Calculated properties

Cs3Fe2Cl7F2 [Cm]
functional: r²SCAN+U+rVV10
cell volume: 783.4 Å³
number of atoms in the cell: 28

AlBN2 [P-6m2]
functional: PBE+D3(BJ)
cell volume (4 atoms): 44.42 Å³
volume per atom: 11.11 Å³

Pt5Cr [P4/mmm]
functional: GGA-PBEsol
cell volume: 86.33 Å³
number of formula units Z: 1
volume per atom: 14.39 Å³

Al4AgNi3 [Im-3m]
functional: HSE03
cell volume: 206.2 Å³
number of formula units Z: 2

rhombohedral FeBiO3
functional: PBEsol+U
cell volume (hexagonal axes, Z = 6): 364.0 Å³

AuCu3-type Pt3Lu
functional: rVV10
cell volume: 70.28 Å³
number of atoms in the cell: 4

skutterudite Os4PrAs12
functional: r²SCAN
cell volume: 629.7 Å³
number of formula units Z: 2

PdPt2IrSi4 [Pm]
functional: PET-OMAD-S (machine-learned potential)
cell volume (Z = 1): 116.6 Å³

WNbTaC3 [P3m1]
functional: MACE-MPA-0 (machine-learned potential)
cell volume (Z = 1): 66.24 Å³

Al2La2Se [C2/m]
functional: HSE
cell volume (10 atoms): 266.3 Å³

Sr3MnAsF5 [P63mc]
functional: HSE
cell volume (Z = 2): 372.6 Å³

Pd3Sb2S8 [P-3m1]
functional: rVV10
cell volume (13 atoms): 336.1 Å³

SrBaTe2O8 [P-3m1]
functional: GGA-PBEsol
cell volume: 244.1 Å³
number of formula units Z: 1

CTe2 [Pbcn]
functional: r²SCAN+D3(BJ)
cell volume: 419.5 Å³
number of atoms in the cell: 12

V2CuO4 [P-1]
functional: PBE+U
cell volume: 155.3 Å³
number of atoms in the cell: 14

WC-type CrC [P-6m2]
functional: GGA-PBEsol
cell volume (2 atoms): 16.16 Å³

Ru3Ge [Pm-3m]
functional: HISS
cell volume (Z = 1): 56.57 Å³

V2Te [P4/nmm]
functional: r²SCAN+D3(BJ)
cell volume (Z = 2): 107.0 Å³

AlOF [Pmmn]
functional: r²SCAN+D4
cell volume (6 atoms): 58.80 Å³

RhNbF8 [P-1]
functional: r²SCAN+rVV10
cell volume: 536.8 Å³
number of formula units Z: 4

GeSi2 [P3m1]
functional: GGA-PBEsol
cell volume: 125.0 Å³
number of atoms in the cell: 6

TiZrHf2Ba4O12 [I4mm]
functional: PET-OMAD-S (machine-learned potential)
remark: doubtful
cell volume (40 atoms): 557.9 Å³
volume per atom: 13.95 Å³

CrTiCN [R3m]
functional: r²SCAN
remark: not the ground state
cell volume (hexagonal axes, Z = 3): 113.1 Å³

ordered Ge0.375Si0.625 [P3m1]
functional: Tersoff (force field)
cell volume: 167.6 Å³
number of atoms in the cell: 8